Simulation summary

## VNiRhIr (space group Pmmm)
r2SCAN results
nearest neighbours (Ni–Rh): 2.60 Å
nearest neighbours (V–Ir): 2.60 Å

## Ca<sub>4</sub>As<sub>2</sub>HI (space group #166)
r2SCAN results
remark: without LO-TO splitting
highest zone-center phonon: 695 cm-1

## Cs3FeO3 (space group P21/c)
r2SCAN+U results
field gradient Vzz (Fe): 8.25 ×10²¹ V/m²
field gradient's asymmetry (Fe): 0.25

## Ga<sub>3</sub>Co<sub>2</sub>Zr<sub>3</sub> (space group #63)
r2SCAN results
mean Bader basin volume (Zr): 15.0 Å³
mean Bader basin volume (Co): 16.6 Å³
mean Bader basin volume (Ga): 18.5 Å³